DFT results

antifluorite Na₂S in Fm3̄m was studied in DFT (r2SCAN), where its static dielectric constant equals 6. When it is measured, the static permittivity is 5.
Within DFT (r2SCAN), Na₃LiSr₂O₄ in Cm (-1% biaxial strain in the (100) plane) is found to have a static dielectric constant of 11.
Within r2SCAN and PBEsol+U, Ba₂YbSbO₆ in Fm3̄m is found to have a static dielectric constant of 21.
BaB2Se4 in Cccm was studied in r2SCAN and r2SCAN+rVV10, where its static dielectric constant equals 8.
RbGe₃NbO₉ in P6̄c2 was studied in DFT (r2SCAN), where its static dielectric constant equals 10.
CuMg₂O₃ in C2/m was studied in r2SCAN and HSE06, where its static dielectric constant equals 13.
VSbO5 in Cc was studied in DFT (r2SCAN), where its static dielectric constant equals 16.
Ba₃Mo₂O₈ in C2 was studied in r2SCAN+U and HSE06, where its static dielectric constant equals 20.
MgGa₂PbN₄ in I4̄2m (on the lattice of MgGa2SnN4) was studied in DFT-PBEsol (remark: doubtful), where its static dielectric constant equals 13.
CdGa₄Sb₄S in R3m was studied in r2SCAN and r2SCAN+rVV10, where its static dielectric constant equals 15.
Within hybrid DFT (HSE06), CdSb₂O₆ in P3̄1m is found to have a static dielectric constant of 10.
Within r2SCAN and r2SCAN+rVV10, MgCdZn₂Te₄ in I4̄2m is found to have a static dielectric constant of 10.
Zn₃V₂TeO₁₀ in P2₁/c was studied in DFT (r2SCAN), where its static dielectric constant equals 13.
LiTaOsPb in F-43m was studied in DFT-PBEsol, where its static dielectric constant equals 42.